| Formula | Symmetry | Method | Stiffness matrix element C44 [GPa] | Stiffness matrix element C55 [GPa] | Stiffness matrix element C66 [GPa] | Stiffness matrix element C15 [GPa] | Stiffness matrix element C25 [GPa] | Stiffness matrix element C35 [GPa] |
|---|---|---|---|---|---|---|---|---|
| Sr2MnWO6 | P21/c, #14 | r²SCAN+U | 76.7 | 73.6 | 55.0 | -2.5 | 2.4 | -2.3 |